First-principles data

formula; symmetry; functional; result
LuBiO4; P21/c; MACE-MPA-0 (machine-learned potential); "volume of the conventional unit cell 327.3 Å³; number of formula units Z 4; volume per atom 13.64 Å³"
InGaAsSb; I-4m2; r²SCAN; volume of the conventional unit cell (32 atoms) 919.8 Å³
NOF; Pnma; HSE06+D3; "volume of the conventional unit cell (12 atoms) 211.4 Å³; volume per atom 17.62 Å³"
YAgS2; C2; r²SCAN; volume of the conventional unit cell (8 atoms) 177.8 Å³
Hf2NiCu3AlGa; P3m1; GGA-PBEsol; "volume of the conventional unit cell 233.9 Å³; number of atoms in the cell 16; volume per atom 14.62 Å³"
La4C2Br5; Immm; r2SCAN+rVV10; volume of the conventional unit cell (Z = 2) 598.8 Å³
monoclinic EuI2; -; GGA-PBEsol; "volume of the conventional unit cell 463.1 Å³; number of atoms in the cell 12"
ZrBrCl; P4/nmm; PET-MAD-S 1.6 (machine-learned potential); "volume of the conventional unit cell (6 atoms) 137.6 Å³; volume per atom 22.93 Å³"